{"formula": "Heusler ZnNi2Ge", "case": "neutral Ni vacancy, Ni-rich", "xc": "r²SCAN", "defect formation energy (no ionic relaxation) [eV]": 0.27, "change in total magnetic moment [μ_B]": 0.0}
{"formula": "Sc3P2", "sg": "Pnma", "case": "neutral Sc vacancy, site 4c at 0.36 0.25 0.93, Sc-rich", "xc": "r²SCAN", "defect formation energy (no ionic relaxation) [eV]": 2.54}